Simulation summary

Task: estimate the MACE-MPA-0 (machine-learned potential) result for CrMo2C2 in C2/m.
Answer: unit-cell volume (Z = 2) 108.3 Å³ and volume per atom 10.83 Å³

Task: estimate the GGA-PBE result for dhcp Pd in P63/mmc.
Answer: volume of the unit cell (4 atoms) 61.39 Å³

Q: What does GGA-PBEsol give for InAlTe2 in C2/m?
A: The volume of the conventional unit cell (8 atoms) is 218.6 Å³.

Q: What does HISS+SOC give for Ga2BiSbO8 in Immm?
A: The cell volume (Z = 2) is 261.8 Å³.

Task: estimate the SevenNet-l3i5+D3(BJ) (machine-learned potential) result for HgClI in P-4m2 (remark: doubtful: it relaxed to a cell whose proportions differ from the given one's by over 8%).
Answer: conventional cell volume (6 atoms) 213.9 Å³ and volume per atom 35.64 Å³

Q: What does r²SCAN give for YCoHfN3 in Pmmn?
A: The cell volume is 273.8 Å³, the number of atoms in the cell is 24 and the volume per atom is 11.41 Å³.

Q: What does r²SCAN give for YVNi2Sn2 in Pmn21?
A: The unit cell volume is 225.8 Å³ and the number of atoms in the cell is 12.

Q: What does PET-OMAD-S (machine-learned potential) give for InWN3 in Pmc21?
A: The volume of the unit cell is 124.5 Å³ and the number of formula units Z is 2.

Task: estimate the r²SCAN result for Ag6HgS7 in R3.
Answer: unit cell volume (hexagonal axes, 42 atoms) 932.0 Å³

Task: estimate the r²SCAN+rVV10 result for As4Se5 in P21.
Answer: unit cell volume (18 atoms) 509.4 Å³ and volume per atom 28.30 Å³

Q: What does GGA-PBEsol give for Pb4GeS5 in I4?
A: The cell volume (20 atoms) is 493.2 Å³.

Task: estimate the r²SCAN result for In5Ge3 in I4/mmm.
Answer: unit-cell volume 407.2 Å³, number of formula units Z 2 and volume per atom 25.45 Å³

Q: What does HSE give for W2IrRh3Al2 in I4mm?
A: The cell volume V (16 atoms) is 220.6 Å³ and the volume per atom is 13.79 Å³.

Task: estimate the revPBE result for CsCl-type GaRu.
Answer: volume of the unit cell 28.56 Å³ and number of formula units Z 1

Task: estimate the EAM (force field) result for NiPtAg4Cu10 in Pm.
Answer: conventional cell volume 216.1 Å³, number of atoms in the cell 16 and volume per atom 13.51 Å³

Q: What does HSE give for Nb4CoNi5Al2 in Amm2?
A: The unit cell volume is 315.8 Å³, the number of atoms in the cell is 24 and the volume per atom is 13.16 Å³.